Simulation summary

With r2SCAN with spin–orbit coupling, we obtain for holes in Mg3Ti2O7 (space group Cmc21) an absolute Seebeck coefficient S(T = 300 K) at doping level N = 1e+18 cm⁻³ of 636 μV K⁻¹, an absolute Seebeck coefficient S(T = 300 K) at doping level N = 1e+19 cm⁻³ of 438 μV K⁻¹, an absolute Seebeck coefficient S(T = 300 K) at doping level N = 1e+20 cm⁻³ of 245 μV K⁻¹ and an absolute Seebeck coefficient S(T = 300 K) at doping level N = 1e+21 cm⁻³ of 82 μV K⁻¹.